Simulation summary

(100)-oriented Be13Gd surface (Fm-3c, cubic), half a plane of Gd termination above 2 Be by r²SCAN => on-site magnetic moment μ of the outermost Gd atoms 7.17 Bohr magnetons
(001)-oriented Co2CeSi2 surface (I4/mmm, tetragonal), half a plane of Ce termination above Si by r²SCAN => on-site magnetic moment μ of the outermost Ce atoms 0.96 Bohr magnetons, on-site magnetic moment μ of the outermost Co atoms 0.77 Bohr magnetons
CuCd2(PO4)2 (P-1), (001) surface, ending in O over O and Cd by r²SCAN => on-site magnetic moment μ of the outermost Cu atoms 0.69 Bohr magnetons
(010)-oriented MnZn4Te5 surface (Cm, monoclinic), MnZn4Te5 termination above MnZn4Te5 by r2SCAN+rVV10 => on-site magnetic moment μ of the outermost Mn atoms 4.39 Bohr magnetons